Calculated properties

IrPd3 [I4/mmm], (100) surface, 7.8 Å film by PBEsol -> density of states within about 0.2 eV of the Fermi level 1.520 states/eV per atom
LiO6OsSr3 [#167] by r2SCAN -> distance to the next valence band of its spin 0.00 eV
manganese metagermanate ilmenite by r²SCAN+U -> magnetic moment 0.00 μB/atom
tetragonal zircon BiVO4 [I41/amd] by r2SCAN -> electron self-trapping energy 0.46 eV, depth of the self-trapped electron's level 1.04 eV, depth of the level of an electron self-trapped on V 1.04 eV
GaIr2LaTi [#119] by PBEsol+DMFT -> largest lasting moment of a d shell in the paramagnet 0.131 μB, largest instantaneous moment of a d shell 1.565 μB, mass enhancement of the quasiparticles 1.052
ordered Zr0.5Ti0.5O2 [#13], point defect O(i), in the growth regime where the defect forms most readily by r²SCAN with HSE06 band edges (remark: further charges may be stable) -> formation energy with Fermi level in mid gap 2.87 eV
YFeCo3B [P6/mmm], (10-11) surface, ending in Y over Fe and, on the other side, ending in Fe over Co by r2SCAN -> mean surface energy 2.21 J/m², mean tensile surface stress averaged over directions 1.0 N/m
Ti5Ga3Al [P63/mcm] by r2SCAN -> electrons per atom (filled shells, Al 3p) 2.2, band centre from the Fermi level (filled shells, Al 3p) -3.79 eV
interface between Ti2Pd3 and 3C-SiC(110) by r2SCAN -> interface energy 1.55 J/m²
delta′-strontium metasilicate, point defect V(Sr), 4e Wyckoff site, (x, y, z) = (0.22, 0.1, 0.13) by r²SCAN with HSE06 band edges (remark: further charges may be stable) -> zero phonon line (electron capture at charge -1) 4.31 eV, relaxation energy (electron capture at charge -1) 1.64 eV, mean phonon energy (electron capture at charge -1) 72 meV, classical barrier to nonradiative capture (electron capture at charge -1) 1.08 eV, emission peak if radiative (electron capture at charge -1) 2.66 eV, emission width at 300 K (electron capture at charge -1) 0.86 eV
Cl4F2SnTl2 [#12] by r2SCAN -> r2SCAN gap without the coupling 3.35 eV
PdPtZn [I4mm] by r2SCAN -> mean Bader charge (Pd) -0.17 e, mean Bader charge (Pt) -0.43 e, mean Bader charge (Zn) 0.61 e